DFT results

With r2SCAN, we obtain for Sr3Rh3Sn (Cmcm) a Sr-4d N(EF) per eV per Sr atom of 0.30, a Rh-4d N(EF) per eV per Rh atom of 0.67, a Sn-5s N(EF) per eV per Sn atom of 0.055 and a Sn-5p N(EF) per eV per Sn atom of 0.45.
With r2SCAN+rVV10, we obtain for Sc2SbTe (R3m) a Sc-3d N(EF) per eV per Sc atom of 1.32, a Sb-5s N(EF) per eV per Sb atom of 0.004, a Sb-5p N(EF) per eV per Sb atom of 0.052, a Te-5s N(EF) per eV per Te atom of 0.004 and a Te-5p N(EF) per eV per Te atom of 0.048.
Calculations on Ti4Ta2Ge3C3 (C2/c) with r2SCAN yield a Ti-3d N(EF) per eV per Ti atom of 0.64, a Ta-5d N(EF) per eV per Ta atom of 0.51, a Ge-4s N(EF) per eV per Ge atom of 0.020, a Ge-4p N(EF) per eV per Ge atom of 0.22 and a C-2p N(EF) per eV per C atom of 0.055.
Calculations on SrPdPtIn (R3m) with r2SCAN yield a Sr-4d N(EF) per eV per Sr atom of 0.32, a Pd-4d N(EF) per eV per Pd atom of 0.20, a Pt-5d N(EF) per eV per Pt atom of 0.23, an In-5s N(EF) per eV per In atom of 0.059 and an In-5p N(EF) per eV per In atom of 0.54.
With r2SCAN, we obtain for Fe16SiC4 (C2/m) a Fe-3d N(EF) per eV per Fe atom of 0.53, a Si-3p N(EF) per eV per Si atom of 0.26 and a C-2p N(EF) per eV per C atom of 0.24.
With r2SCAN, we obtain for HfPd2Pt5 (Fmmm) a Hf-5d N(EF) per eV per Hf atom of 0.35, a Pd-4d N(EF) per eV per Pd atom of 0.65 and a Pt-5d N(EF) per eV per Pt atom of 0.91.
With r2SCAN, we obtain for BaY3Ru (Pmma) a Ba-5d N(EF) per eV per Ba atom of 0.85, an Y-4d N(EF) per eV per Y atom of 0.69 and a Ru-4d N(EF) per eV per Ru atom of 0.22.
Calculations on Zr6IrZn3 (P21/m) with r2SCAN yield a Zr-4d N(EF) per eV per Zr atom of 0.94, an Ir-5d N(EF) per eV per Ir atom of 0.33 and a Zn-3d N(EF) per eV per Zn atom of 0.015.
With r2SCAN, we obtain for Ca2Au9Zn2Sn (C222) a Ca-3d N(EF) per eV per Ca atom of 0.40, an Au-5d N(EF) per eV per Au atom of 0.088, a Zn-3d N(EF) per eV per Zn atom of 0.008, a Sn-5s N(EF) per eV per Sn atom of 0.14 and a Sn-5p N(EF) per eV per Sn atom of 0.50.
Calculations on Y2Cu4InGe3 (P-4m2) with r2SCAN yield an Y-4d N(EF) per eV per Y atom of 0.46, a Cu-3d N(EF) per eV per Cu atom of 0.10, an In-5s N(EF) per eV per In atom of 0.046, an In-5p N(EF) per eV per In atom of 0.25, a Ge-4s N(EF) per eV per Ge atom of 0.025 and a Ge-4p N(EF) per eV per Ge atom of 0.32.
With r2SCAN, we obtain for Y5Rh2Sn (I4/mcm) an Y-4d N(EF) per eV per Y atom of 1.01, a Rh-4d N(EF) per eV per Rh atom of 0.38, a Sn-5s N(EF) per eV per Sn atom of 0.009 and a Sn-5p N(EF) per eV per Sn atom of 0.36.
Calculations on V4SnSiC2 (P-6m2) with r2SCAN yield a V-3d N(EF) per eV per V atom of 1.05, a Sn-5s N(EF) per eV per Sn atom of 0.081, a Sn-5p N(EF) per eV per Sn atom of 0.16, a Si-3p N(EF) per eV per Si atom of 0.23 and a C-2p N(EF) per eV per C atom of 0.076.
Calculations on Ni2InSn (Pmmn) with r2SCAN yield a Ni-3d N(EF) per eV per Ni atom of 0.43, an In-5s N(EF) per eV per In atom of 0.071, an In-5p N(EF) per eV per In atom of 0.36, a Sn-5s N(EF) per eV per Sn atom of 0.065 and a Sn-5p N(EF) per eV per Sn atom of 0.42.
With r2SCAN, we obtain for Sr2Ge3Si (Fmmm) a Sr-4d N(EF) per eV per Sr atom of 0.27, a Ge-4s N(EF) per eV per Ge atom of 0.095, a Ge-4p N(EF) per eV per Ge atom of 0.29 and a Si-3p N(EF) per eV per Si atom of 0.29.
Calculations on La8RuSn2 (C2/m) with r2SCAN yield a La-5d N(EF) per eV per La atom of 1.03, a La-4f N(EF) per eV per La atom of 0.13, a Ru-4d N(EF) per eV per Ru atom of 0.55, a Sn-5s N(EF) per eV per Sn atom of 0.026 and a Sn-5p N(EF) per eV per Sn atom of 0.14.
With r2SCAN, we obtain for ordered Ba0.5Sr0.5Ge (Pmc2_1) a Ba-5d N(EF) per eV per Ba atom of 0.32, a Sr-4d N(EF) per eV per Sr atom of 0.25, a Ge-4s N(EF) per eV per Ge atom of 0.018 and a Ge-4p N(EF) per eV per Ge atom of 0.13.
Calculations on FrCoAmSe3 (Cmcm) with r2SCAN+rVV10 yield a Co-3d N(EF) per eV per Co atom of 0.58, an Am-6d N(EF) per eV per Am atom of 0.12, an Am-5f N(EF) per eV per Am atom of 1.34 and a Se-4p N(EF) per eV per Se atom of 0.14.
With r2SCAN, we obtain for V3RuIr6 (P21/m) a V-3d N(EF) per eV per V atom of 0.67, a Ru-4d N(EF) per eV per Ru atom of 0.67 and an Ir-5d N(EF) per eV per Ir atom of 0.37.
With r2SCAN, we obtain for Ni2PdSb6 (P-31m) a Ni-3d N(EF) per eV per Ni atom of 0.31, a Pd-4d N(EF) per eV per Pd atom of 0.27, a Sb-5s N(EF) per eV per Sb atom of 0.068 and a Sb-5p N(EF) per eV per Sb atom of 0.30.
Calculations on Li2Y2Ge3 (Cmcm) with r2SCAN yield an Y-4d N(EF) per eV per Y atom of 0.37, a Ge-4s N(EF) per eV per Ge atom of 0.012 and a Ge-4p N(EF) per eV per Ge atom of 0.18.
Calculations on La6Co13Pb (I4/mcm) with r2SCAN yield a La-5d N(EF) per eV per La atom of 0.48, a La-4f N(EF) per eV per La atom of 0.053, a Co-3d N(EF) per eV per Co atom of 0.59, a Pb-6s N(EF) per eV per Pb atom of 0.013 and a Pb-6p N(EF) per eV per Pb atom of 0.20.
With r2SCAN, we obtain for CrTiS3 (R-3) a Cr-3d N(EF) per eV per Cr atom of 0.17, a Ti-3d N(EF) per eV per Ti atom of 0.71 and a S-3p N(EF) per eV per S atom of 0.067.
Calculations on MgRhAu2 (P4/mmm) with r2SCAN yield a Rh-4d N(EF) per eV per Rh atom of 1.21 and an Au-5d N(EF) per eV per Au atom of 0.14.
Calculations on CaYPt2 (P4/mmm) with r2SCAN yield a Ca-3d N(EF) per eV per Ca atom of 0.29, an Y-4d N(EF) per eV per Y atom of 0.51 and a Pt-5d N(EF) per eV per Pt atom of 0.14.